Calculations on Au2YLu (Fm-3m) with DFT-r2SCAN yield a total magnetic moment per atom of 0.00 μB/atom.
With rev-vdW-DF2, we obtain for PtTe2 (P-3m1) a total magnetic moment per atom of 0.00 μB/atom.
Calculations on AgK2PBr6 (Fm-3m) with r2SCAN+rVV10, averaged at 300 K yield a direction-averaged hole mass of 0.32 m_0.
With DFT-r2SCAN, we obtain for WTaMo2N2 (P4mm) a formation energy per atom of -0.53 eV/atom.